Li6Au5Zn (space group C2/m) was studied in r2SCAN, where its unit-cell volume equals 356.4 Å³ and its number of atoms in the cell equals 24.
Within PBE, BaMnVF6 (space group F-43m) is found to have a unit-cell volume of 577.8 Å³, a number of formula units Z of 4 and a volume per atom of 16.05 Å³.
Within r2SCAN, Mo2Be2C3 (space group R-3m) is found to have a unit-cell volume (hexagonal axes, Z = 3) of 185.2 Å³.
Within PBEsol, Cs2H2FCl3 (space group Fmm2) is found to have a unit-cell volume (Z = 4) of 871.6 Å³.